Computed values

[r²SCAN+rVV10] glassy Al0.61Mg0.23Sr0.16O0.56N0.497 (remark: a learned potential made the glass): electronic dielectric constant = 3.61, static dielectric constant (electronic + ionic) = 11.2
[r²SCAN+rVV10] glassy As29Ge28Se43 (remark: a learned potential made the glass): electronic dielectric constant = 9.39, static dielectric constant (electronic + ionic) = 13.4
[r²SCAN+rVV10] glassy 83Ta2O5-17Bi2O3 (mol%) (remark: a learned potential made the glass): electronic dielectric constant = 4.44, static dielectric constant (electronic + ionic) = 21.9
[r²SCAN+rVV10] glassy 73Al2O3-27Nb2O5 (mol%) (remark: a learned potential made the glass): electronic dielectric constant = 3.49, static dielectric constant (electronic + ionic) = 12.7
[r²SCAN+rVV10] amorphous Hf64Sr36 oxide (remark: a learned potential made the glass): electronic dielectric constant = 3.77, static dielectric constant (electronic + ionic) = 17.1
[r²SCAN+rVV10] glassy Si0.68Al0.32O0.439N0.934 (remark: a learned potential made the glass): electronic dielectric constant = 3.55, static dielectric constant (electronic + ionic) = 7.99
[r²SCAN+rVV10] amorphous Hf54Sc25Zr21 oxide (remark: a learned potential made the glass): electronic dielectric constant = 4.48, static dielectric constant (electronic + ionic) = 23.0
[r²SCAN+rVV10] glassy 89.5HfO2-10.5Al2O3 (mol%) (remark: a learned potential made the glass): electronic dielectric constant = 4.19, static dielectric constant (electronic + ionic) = 18.3
[r²SCAN+rVV10] glassy SiO0.396N1.07 (remark: a learned potential made the glass): electronic dielectric constant = 3.56, static dielectric constant (electronic + ionic) = 7.66
[r²SCAN+rVV10] amorphous Si53Y24Zr23 oxynitride with 30% N (remark: a learned potential made the glass): electronic dielectric constant = 3.86, static dielectric constant (electronic + ionic) = 13.1
[r²SCAN+rVV10] glassy 67SiO2-24.9CaO-8.1B2O3 (mol%) (remark: a learned potential made the glass): electronic dielectric constant = 2.39, static dielectric constant (electronic + ionic) = 6.36
[r²SCAN+rVV10] glassy Si0.7Al0.3O1.023N0.551 (remark: a learned potential made the glass): electronic dielectric constant = 3.01, static dielectric constant (electronic + ionic) = 6.67
[r²SCAN+rVV10] a-SiBAlOxNy (Si:B:Al = 78:12:10, O:N = 80:20) (remark: a learned potential made the glass): electronic dielectric constant = 2.50, static dielectric constant (electronic + ionic) = 4.72
[r²SCAN+rVV10] glassy 44.3SiO2-42HfO2-13.6Al2O3 (mol%) (remark: a learned potential made the glass): electronic dielectric constant = 3.02, static dielectric constant (electronic + ionic) = 8.59
[r²SCAN+rVV10] amorphous Ge35Te46Se19 (remark: a learned potential made the glass): electronic dielectric constant = 12.7, static dielectric constant (electronic + ionic) = 21.8
[r²SCAN+rVV10] glassy 61.3Al2O3-29ZrO2-9.7SiO2 (mol%) (remark: a learned potential made the glass): electronic dielectric constant = 3.12, static dielectric constant (electronic + ionic) = 10.0
[r²SCAN+rVV10] amorphous Al50Si50 oxynitride with 8% N (remark: a learned potential made the glass): electronic dielectric constant = 2.60, static dielectric constant (electronic + ionic) = 6.40
[r²SCAN+rVV10] glassy 87ZrO2-13Nb2O5 (mol%) (remark: a learned potential made the glass): electronic dielectric constant = 4.76, static dielectric constant (electronic + ionic) = 23.5
[r²SCAN+rVV10] glassy Al0.8Mg0.2O1.219N0.121 (remark: a learned potential made the glass): electronic dielectric constant = 2.90, static dielectric constant (electronic + ionic) = 8.90
[r²SCAN+rVV10] glassy In40O60 (remark: a learned potential made the glass): electronic dielectric constant = 4.54, static dielectric constant (electronic + ionic) = 16.8
[r²SCAN+rVV10] glassy Si0.6Mg0.4O0.625N0.65 (remark: a learned potential made the glass): electronic dielectric constant = 3.33, static dielectric constant (electronic + ionic) = 9.04
[r²SCAN+rVV10] glassy 51.5Al2O3-48.5MgO (mol%) (remark: a learned potential made the glass): electronic dielectric constant = 2.78, static dielectric constant (electronic + ionic) = 8.71
[r²SCAN+rVV10] glassy 52.7In2O3-47.3ZnO (mol%) (remark: a learned potential made the glass): electronic dielectric constant = 4.57, static dielectric constant (electronic + ionic) = 16.1
[r²SCAN+rVV10] amorphous Sn44Al35In21 oxide (remark: a learned potential made the glass): electronic dielectric constant = 3.75, static dielectric constant (electronic + ionic) = 12.8